Simulation summary

According to r²SCAN+rVV10, C12H12Ag2CoN8 [No. 114] has a volume of the conventional unit cell of 757.4 Å³ and a number of formula units Z of 2. According to GGA-PBE, AlSb [Pmmn] has a volume of the conventional unit cell (4 atoms) of 95.23 Å³. At the DFT-LDA level, AgCuCdSnSeS3 [No. 1] shows a volume of the conventional unit cell of 179.0 Å³ and a number of atoms in the cell of 8. At the r²SCAN level, LuNi2B2 [No. 15] shows a volume of the conventional unit cell (Z = 4) of 231.2 Å³.